Computed values

According to r²SCAN, LaAuSn [P6₃/mmc] has a partial DOS of La 5d states at EF per eV and La atom of 0.47, a partial DOS of La 4f states at EF per eV and La atom of 0.029, a partial DOS of Au 5d states at EF per eV and Au atom of 0.034, a partial DOS of Sn 5s states at EF per eV and Sn atom of 0.005 and a partial DOS of Sn 5p states at EF per eV and Sn atom of 0.066.

At the r²SCAN level, Ti₃RhIr₂Ga₃ [P-62m] shows a partial DOS of Ti 3d states at EF per eV and Ti atom of 0.25, a partial DOS of Rh 4d states at EF per eV and Rh atom of 0.099, a partial DOS of Ir 5d states at EF per eV and Ir atom of 0.053, a partial DOS of Ga 4s states at EF per eV and Ga atom of 0.006 and a partial DOS of Ga 4p states at EF per eV and Ga atom of 0.10.

According to r²SCAN, Sc₂Pd₃Au₂ [C2/m] has a partial DOS of Sc 3d states at EF per eV and Sc atom of 0.62, a partial DOS of Pd 4d states at EF per eV and Pd atom of 0.11 and a partial DOS of Au 5d states at EF per eV and Au atom of 0.045.

According to r²SCAN, Mg₆PtCu₅ [Cmmm] has a partial DOS of Pt 5d states at EF per eV and Pt atom of 0.17 and a partial DOS of Cu 3d states at EF per eV and Cu atom of 0.060.

At the r²SCAN level, Ag2ScF6 [Pnnm] shows a partial DOS of Ag 4d states at EF per eV and Ag atom of 0.33, a partial DOS of Sc 3d states at EF per eV and Sc atom of 0.013 and a partial DOS of F 2p states at EF per eV and F atom of 0.038.

According to r2SCAN+rVV10, B2 SnTe has a partial DOS of Sn 5s states at EF per eV and Sn atom of 0.16, a partial DOS of Sn 5p states at EF per eV and Sn atom of 0.31, a partial DOS of Te 5s states at EF per eV and Te atom of 0.013 and a partial DOS of Te 5p states at EF per eV and Te atom of 0.88.

According to r²SCAN, Ni19Si12 [C2] has a partial DOS of Ni 3d states at EF per eV and Ni atom of 0.55 and a partial DOS of Si 3p states at EF per eV and Si atom of 0.32.

According to r²SCAN, LaRh₃Si₇ [R-3c] has a partial DOS of La 5d states at EF per eV and La atom of 0.061, a partial DOS of La 4f states at EF per eV and La atom of 0.024, a partial DOS of Rh 4d states at EF per eV and Rh atom of 0.085 and a partial DOS of Si 3p states at EF per eV and Si atom of 0.065.

At the r²SCAN level, La₅Au₃Al₁₇ [I4mm] shows a partial DOS of La 5d states at EF per eV and La atom of 0.39, a partial DOS of La 4f states at EF per eV and La atom of 0.10, a partial DOS of Au 5d states at EF per eV and Au atom of 0.042 and a partial DOS of Al 3p states at EF per eV and Al atom of 0.17.

At the r²SCAN level, Tm3Cu4Sn4 [Immm] shows a partial DOS of Tm 5d states at EF per eV and Tm atom of 0.34, a partial DOS of Cu 3d states at EF per eV and Cu atom of 0.062, a partial DOS of Sn 5s states at EF per eV and Sn atom of 0.011 and a partial DOS of Sn 5p states at EF per eV and Sn atom of 0.16.

According to r²SCAN, Sc3MnRh4 [R-3m] has a partial DOS of Sc 3d states at EF per eV and Sc atom of 0.19, a partial DOS of Mn 3d states at EF per eV and Mn atom of 0.11 and a partial DOS of Rh 4d states at EF per eV and Rh atom of 0.12.

At the r²SCAN level, Zr₅Ir [C2/m] shows a partial DOS of Zr 4d states at EF per eV and Zr atom of 1.07 and a partial DOS of Ir 5d states at EF per eV and Ir atom of 0.37.

According to r²SCAN, Ce₅Ge₃C [Pm] has a partial DOS of Ce 5d states at EF per eV and Ce atom of 0.27, a partial DOS of Ce 4f states at EF per eV and Ce atom of 1.58, a partial DOS of Ge 4s states at EF per eV and Ge atom of 0.004, a partial DOS of Ge 4p states at EF per eV and Ge atom of 0.073 and a partial DOS of C 2p states at EF per eV and C atom of 0.037.

According to r²SCAN, Sc₂OsGa [P4/mmm] has a partial DOS of Sc 3d states at EF per eV and Sc atom of 0.33, a partial DOS of Os 5d states at EF per eV and Os atom of 0.16, a partial DOS of Ga 4s states at EF per eV and Ga atom of 0.016 and a partial DOS of Ga 4p states at EF per eV and Ga atom of 0.32.

According to r2SCAN+rVV10, BaAsN [C2/m] has a partial DOS of Ba 5d states at EF per eV and Ba atom of 0.31, a partial DOS of As 4s states at EF per eV and As atom of 0.007, a partial DOS of As 4p states at EF per eV and As atom of 0.65 and a partial DOS of N 2p states at EF per eV and N atom of 0.26.

At the r²SCAN level, V₃C₂P [P6₃/mmc] shows a partial DOS of V 3d states at EF per eV and V atom of 1.18, a partial DOS of C 2p states at EF per eV and C atom of 0.12 and a partial DOS of P 3p states at EF per eV and P atom of 0.13.

According to r²SCAN, Fe₄Rh₂Pd₂Pt [C2/m] has a partial DOS of Fe 3d states at EF per eV and Fe atom of 0.61, a partial DOS of Rh 4d states at EF per eV and Rh atom of 0.57, a partial DOS of Pd 4d states at EF per eV and Pd atom of 0.29 and a partial DOS of Pt 5d states at EF per eV and Pt atom of 0.27.

At the r2SCAN+rVV10 level, Ag₂CuGeTe₄ [I-4] shows a partial DOS of Ag 4d states at EF per eV and Ag atom of 0.24, a partial DOS of Cu 3d states at EF per eV and Cu atom of 0.53, a partial DOS of Ge 4s states at EF per eV and Ge atom of 0.015, a partial DOS of Ge 4p states at EF per eV and Ge atom of 0.064, a partial DOS of Te 5s states at EF per eV and Te atom of 0.008 and a partial DOS of Te 5p states at EF per eV and Te atom of 0.86.

According to r²SCAN, BaInSn₄ [Immm] has a partial DOS of Ba 5d states at EF per eV and Ba atom of 0.39, a partial DOS of In 5s states at EF per eV and In atom of 0.081, a partial DOS of In 5p states at EF per eV and In atom of 0.24, a partial DOS of Sn 5s states at EF per eV and Sn atom of 0.052 and a partial DOS of Sn 5p states at EF per eV and Sn atom of 0.27.

At the r²SCAN level, Zr₆Ru₅Al₇ [P6₃/mcm] shows a partial DOS of Zr 4d states at EF per eV and Zr atom of 0.79, a partial DOS of Ru 4d states at EF per eV and Ru atom of 0.53 and a partial DOS of Al 3p states at EF per eV and Al atom of 0.37.

According to r²SCAN, HfPd2Zn [Pmmn] has a partial DOS of Hf 5d states at EF per eV and Hf atom of 0.88, a partial DOS of Pd 4d states at EF per eV and Pd atom of 0.20 and a partial DOS of Zn 3d states at EF per eV and Zn atom of 0.012.

According to r2SCAN+U, Nb₉WO₂₅ [C2] has a partial DOS of Nb 4d states at EF per eV and Nb atom of 0.53, a partial DOS of W 5d states at EF per eV and W atom of 0.034 and a partial DOS of O 2p states at EF per eV and O atom of 0.009.

According to r²SCAN, PrBe₁₃ [Fm-3c] has a partial DOS of Pr 5d states at EF per eV and Pr atom of 0.62.

According to r²SCAN, Zr₆AgTe₂ [P-62m] has a partial DOS of Zr 4d states at EF per eV and Zr atom of 0.66, a partial DOS of Ag 4d states at EF per eV and Ag atom of 0.18, a partial DOS of Te 5s states at EF per eV and Te atom of 0.010 and a partial DOS of Te 5p states at EF per eV and Te atom of 0.047.